DFT results

r2SCAN meta-GGA predicts that tetragonal Ga5Co2Ti in I4/mmm has a volume of the unit cell of 217.3 Å³ and a number of formula units Z of 2. PET-OMat-S (machine-learned potential) gives CSi2 in Fddd a unit-cell volume of 317.5 Å³ and a number of atoms in the cell of 24. SevenNet-0 (machine-learned potential) predicts that tetragonal zirconium titanate (ZrTiO4) in P-4m2 has a volume of the conventional unit cell (6 atoms) of 65.32 Å³. BLYP gives cubic CuLa2Si in Fm-3m a unit cell volume (16 atoms) of 426.5 Å³. SevenNet-l3i5 (machine-learned potential) predicts that hexagonal LiNaS2 in P-6m2 has a unit cell volume of 82.69 Å³, a number of formula units Z of 1 and a volume per atom of 20.67 Å³. GGA-PBEsol predicts that RbLiZnSe2 in I-4m2 has a unit cell volume of 234.9 Å³ and a number of atoms in the cell of 10. GGA-PBEsol gives B2 ScIr in Pm-3m a cell volume of 32.50 Å³ and a number of formula units Z of 1. HSE06 hybrid DFT predicts that rhombohedral Ga6InN7 in R3 has a unit cell volume (hexagonal axes) of 499.3 Å³, a number of atoms in the cell of 42 and a volume per atom of 11.89 Å³. HSE06 hybrid DFT predicts that cubic ZnN in F-43m has a conventional cell volume (Z = 4) of 94.50 Å³. GGA-PBE predicts that tetragonal Co2YSi2 in I4/mmm has a conventional cell volume (10 atoms) of 146.6 Å³. r²SCAN+U predicts that rhombohedral V4Zn3NaO12 in R-3 has a volume of the conventional unit cell (hexagonal axes, 60 atoms) of 585.6 Å³. HSE06+D3(BJ) gives TiPtSSe3 in Pm a volume of the unit cell (Z = 1) of 116.7 Å³ and a volume per atom of 19.44 Å³. r2SCAN meta-GGA gives cubic VTa in Pm-3m a cell volume (Z = 1) of 31.74 Å³ and a volume per atom of 15.87 Å³. r²SCAN+U predicts that trigonal VSr2O3 in P-3m1 has a cell volume V (Z = 1) of 85.62 Å³. r²SCAN+rVV10 gives triclinic AuNiNO5 in P1 a unit-cell volume of 1018 Å³, a number of formula units Z of 10 and a volume per atom of 12.73 Å³. r2SCAN meta-GGA predicts that orthorhombic Co2La6Ge in Immm has a unit cell volume of 1004 Å³, a number of atoms in the cell of 36 and a volume per atom of 27.90 Å³. WC predicts that orthorhombic Ti3HfO8 in C222 has a unit cell volume of 288.0 Å³ and a number of formula units Z of 2. PET-MAD-S 1.6 (machine-learned potential) predicts that monoclinic BiMg4SbN6 in Cm has a conventional cell volume (24 atoms) of 337.7 Å³. GGA-PBEsol predicts that monoclinic Ca5As7P in Cm has a conventional cell volume (26 atoms) of 630.1 Å³. r2SCAN meta-GGA predicts that tetragonal Fe7As in I4/mmm has a cell volume of 192.5 Å³ and a number of formula units Z of 2. GGA-PBE predicts that cubic InTh3 in Pm-3m has a volume of the conventional unit cell of 121.9 Å³ and a number of atoms in the cell of 4. BEEF-vdW predicts that orthorhombic InMgIBrCl in Pmmm has a cell volume V of 160.9 Å³ and a number of atoms in the cell of 5. DFT-LDA predicts that tetragonal InScN2 in P4/mmm has a volume of the unit cell of 46.60 Å³ and a number of atoms in the cell of 4. optB86b-vdW predicts that triclinic Cs2In2Te6O16 in P-1 has a unit-cell volume of 465.1 Å³ and a number of formula units Z of 1.